First-principles data

formula  space group  functional  electron Frohlich coupling  electron polaron binding [meV]  electron polaron mass [m_e]  hole Frohlich coupling  hole polaron binding [meV]  mean longitudinal polar phonon [meV]
Sr3SbAs  P21/c  r2SCAN+rVV10 and r2SCAN  0.744  15  0.25  2.24  45  19
ZnIn2Te2Se2  P1  r2SCAN+rVV10 and r2SCAN  0.332  7.6  0.14  0.640  15  23